Simulation summary

TaMo (Pm-3m) by AM05 (remark: doubtful) -> average Fermi velocity 8.029 10⁵ m/s
CsCl-type OsTi by DFT (r2SCAN) (remark: doubtful) -> average Fermi velocity 6.554 10⁵ m/s
hexagonal close-packed La, at 2 gigapascals by DFT (PBEsol) (remark: doubtful) -> average Fermi velocity 3.646 10⁵ m/s
NaSn (P4/mmm) by DFT (r2SCAN) -> average Fermi velocity 9.927 10⁵ m/s
β-CuPd, biaxial ε∥ = +3%, (110) plane by DFT (PBEsol) -> average Fermi velocity 3.837 10⁵ m/s, intraband plasma frequency ωp (isotropic average) 5.857 eV, bulk resistivity × MFP, directional mean 9.102 10⁻¹⁶ Ω m², energy relative to the unstrained structure 19.79 meV per atom, average of the two in-plane principal stresses (tension taken as positive) 7.578 GPa
B2 AlIr by MS2 -> average Fermi velocity 4.770 10⁵ m/s
PbSn2 (Fm-3m) by SCAN (remark: doubtful) -> average Fermi velocity 7.935 10⁵ m/s
CsCl-type MgPd (Pm-3m) by DFT (r2SCAN) (remark: doubtful) -> average Fermi velocity 6.475 10⁵ m/s
AlInNSb (R3m) by DFT (r2SCAN) (remark: doubtful) -> average Fermi velocity 5.258 10⁵ m/s
TaZrN2 (P4/mmm) by TPSS (remark: doubtful) -> average Fermi velocity 9.203 10⁵ m/s
TaAl (Pm-3m) by DFT (r2SCAN) (remark: doubtful) -> average Fermi velocity 4.429 10⁵ m/s
L12 PdCu3 (Pm-3m), +1.6% biaxial strain in the (001) plane, other dimensions held by DFT (r2SCAN) (remark: doubtful) -> average Fermi velocity 7.260 10⁵ m/s
Ga2LiGe (Fm-3m) by SCAN (remark: doubtful) -> average Fermi velocity 7.556 10⁵ m/s
IrWTa2 (P4/mmm) by DFT (LDA) (remark: doubtful) -> average Fermi velocity 4.468 10⁵ m/s
GaInNSb (P3m1) by DFT (PBEsol) (remark: doubtful) -> average Fermi velocity 4.078 10⁵ m/s
HfZrN2 (P-6m2), +3% biaxial strain in the (11-20) plane, other dimensions held by DFT (PBE) (remark: doubtful) -> average Fermi velocity 4.474 10⁵ m/s, energy relative to the unstrained structure 38.08 meV per atom